Simulation summary

formula & space group & case & method & remark & result \\
\hline
monoclinic RbCaMnBr$_5$ & C2/c & - & r2SCAN+U+rVV10 & - & electron density of states mass 0.97 m_e; effective density of conduction states at 300 K 2.4e+19 per cm³; distance to the next conduction band of its spin 0.03 eV; hole mass 4.0 m_e; hole density of states mass 3.6 m_e; effective density of valence states at 300 K 1.7e+20 per cm³ \\
rhombohedral Ba$_4$N$_2$FBr & R$\bar{3}$m & carbon atom occupying a nitrogen lattice site (C$_\text{N}$), substituted fraction x = 1/8 & r2SCAN meta-GGA & - & lattice constant a 4.095 Å; lattice constant c 43.47 Å; mean distance from the doped site to its 6 nearest neighbours 2.846 Å; change in volume per atom 1.119 % \\
monoclinic BaReN$_3$ & C2/c & - & r2SCAN meta-GGA & - & mean Bader charge (Ba) 1.58 e; mean Bader charge (Re) 2.28 e; mean Bader charge (N) -1.28 e \\
SrAlGa4 & P6/mmm & - & rMS-RPBEl & doubtful & density of states within about 0.2 eV of the Fermi level 0.381 states/eV per atom \\
Cd2TeSe & P-4m2 & - & r2SCAN+rVV10 & - & rms displacement along one axis at 298 K (Cd) 0.153 Å; rms displacement along one axis at 298 K (Te) 0.133 Å; rms displacement along one axis at 298 K (Se) 0.131 Å \\
cubic uranium(II) oxide (UO) & Fm$\bar{3}$m & - & optB86b-vdW & - & spin moment of U 1.52 μB \\
CaIn2 & Imma & - & r2SCAN meta-GGA & - & mean interband ε2 from 800 to 2500 nm 32 \\
cubic Cd$_3$ZnO$_4$ & P$\bar{4}$3m & +1% biaxial (110) strain at constant perpendicular cell length & HSE06 hybrid DFT & - & lowest optical phonon at the zone centre (negative if imaginary) 85.75 cm⁻¹ \\
trigonal Cs$_2$TcF$_6$ & P$\bar{3}$m1 & - & r2SCAN meta-GGA & - & bulk modulus 26 GPa \\
amorphous Hf84Sr16 oxide & - & - & r2SCAN+rVV10 & a learned potential made the glass & density 8.518 g/cm³; Young's modulus 126.145 GPa; mean coordination of the cations 6.439; mean bond length 2.197 Å; formation energy -3.693 eV/atom \\
orthorhombic sodium monosulfide (Na$_2$S) & Pnma & n-type conduction & r2SCAN + spin-orbit coupling & - & Seebeck coefficient at 600 K (doping 1e+18 per cm³) -423 μV/K; Seebeck coefficient at 600 K (doping 1e+19 per cm³) -231 μV/K; Seebeck coefficient at 600 K (doping 1e+20 per cm³) -81 μV/K \\
monoclinic Fe$_4$B$_3$ & C2/c & - & r2SCAN meta-GGA & - & formation energy -0.2 eV per atom \\